DFT-r2SCAN gives α-LiGaO2 (R-3m) a static dielectric constant κ of 15.3. As measured, LiGaO2 (Pna21) has a static permittivity of 8.5 (for longitudinal-wave transducer element).
DFT-r2SCAN predicts that K3V5O14 (P31m) has a static dielectric constant κ of 17.7.